DFT results

1. Cr$_5$As [C2/m]: DFT (r2SCAN) unit cell volume 169.3 Å³, number of atoms in the cell 12
2. AuGaGeO$_5$ [Pmma]: DFT (r2SCAN) unit cell volume (16 atoms) 211.4 Å³
3. Mo$_2$SSe$_3$ [P$\bar{3}$m1]: PET-OMAD-S+D3(BJ) (machine-learned potential) unit cell volume 216.7 Å³, number of atoms in the cell 12
4. TaSnPt$_2$Te$_8$ [P2/m]: AM05 unit cell volume (Z = 1) 331.2 Å³, volume per atom 27.60 Å³
5. CaF$_2$ [Fm$\bar{3}$m]: DFT (LDA) unit cell volume (Z = 4) 151.1 Å³
6. Ca$_2$GeTe$_3$ [P$\bar{3}$m1]: DFT (r2SCAN) unit cell volume (Z = 1) 185.3 Å³, volume per atom 30.88 Å³
7. CoTiTe4 [P2/m]: r²SCAN+rVV10 unit cell volume 152.4 Å³, number of atoms in the cell 6
8. tolbachite (CuCl$_2$) [C2/m]: r²SCAN+U+rVV10 unit cell volume (Z = 2) 126.8 Å³
9. Pd$_3$PtAu$_2$Zn$_2$ [I4mm]: PET-OMat-S (machine-learned potential) unit cell volume 248.8 Å³, number of atoms in the cell 16
10. LiAgO [I4/mmm]: r²SCAN+rVV10 unit cell volume 311.5 Å³, number of formula units Z 8, volume per atom 12.98 Å³
11. defect chalcopyrite ZnGa$_2$Se$_4$ [I$\bar{4}$]: DFT (PBEsol) unit cell volume 329.3 Å³, number of atoms in the cell 14
12. As$_2$O$_3$ [R3m]: HSE06+D3 unit cell volume (hexagonal axes) 277.0 Å³, number of atoms in the cell 15, volume per atom 18.46 Å³
13. Ag2FeO4 [Fddd]: DFT (r2SCAN) unit cell volume (56 atoms) 743.1 Å³
14. KNaZn$_3$O$_4$ [Cm]: MACE-MPA-0 (machine-learned potential) unit cell volume 254.9 Å³, number of atoms in the cell 18
15. Pb$_2$HfTiO$_6$ [R3m]: SevenNet-l3i5 (machine-learned potential) unit cell volume (hexagonal axes) 409.7 Å³, number of formula units Z 3
16. Mg$_3$MnScN$_4$ [P2/c]: hybrid DFT (HSE06) unit cell volume 430.2 Å³, number of atoms in the cell 36
17. Au$_3$Bi [Pmmn]: DFT (PBE) (remark: doubtful: it relaxed to a cell whose proportions differ from the given one's by over 8%) unit cell volume (8 atoms) 171.8 Å³
18. RuNi$_3$Al$_4$ [P4/mmm]: DFT (PBEsol) unit cell volume 96.87 Å³, number of atoms in the cell 8, volume per atom 12.11 Å³
19. Sc$_4$BS$_3$ [Cmmm]: PET-MAD-S 1.6 (machine-learned potential) unit cell volume 277.0 Å³, number of atoms in the cell 16, volume per atom 17.31 Å³
20. Ni$_2$Np$_7$O$_{16}$ [I4$_1$/amd]: r²SCAN+U unit cell volume (100 atoms) 1283 Å³
21. AlGaS2Te [Pmm2]: PET-MAD-S 1.6 (machine-learned potential) unit cell volume 516.5 Å³, number of atoms in the cell 20
22. W2ZrN3 [Immm]: DFT (PBEsol) unit cell volume (Z = 2) 126.4 Å³
23. Sr3Ni [Cmcm]: r²SCAN+rVV10 unit cell volume 602.4 Å³, number of formula units Z 4
24. CuZr3N [Pmmm]: GAM unit cell volume 88.50 Å³, number of atoms in the cell 5
25. TaVO$_4$ [Cmmm]: r²SCANh unit cell volume 132.2 Å³, number of atoms in the cell 12, volume per atom 11.02 Å³
26. inverse perovskite Ba3PbO [Pm-3m]: r²SCAN+rVV10 unit cell volume 162.2 Å³, number of formula units Z 1
27. Fr$_5$CuO$_2$Se [P4/mmm]: r²SCAN+D3(BJ)-ATM unit cell volume 342.8 Å³, number of atoms in the cell 9, volume per atom 38.09 Å³
28. antifluorite Rb$_2$O: MACE-MPA-0 (machine-learned potential) unit cell volume (12 atoms) 318.0 Å³, volume per atom 26.50 Å³
29. SnPbSi$_6$ [P$\bar{4}$2m]: rSCAN unit cell volume 191.6 Å³, number of formula units Z 1
30. Ta$_{12}$Cu$_3$Ni [I4/mmm]: hybrid DFT (HSE06) unit cell volume (32 atoms) 528.7 Å³
31. Ag$_5$H$_3$F$_2$ [C2/m]: rev-vdW-DF2 unit cell volume (20 atoms) 244.8 Å³, volume per atom 12.24 Å³
32. InNb$_3$O$_6$ [P2$_1$]: DFT (r2SCAN) unit cell volume 1091 Å³, number of formula units Z 8, volume per atom 13.64 Å³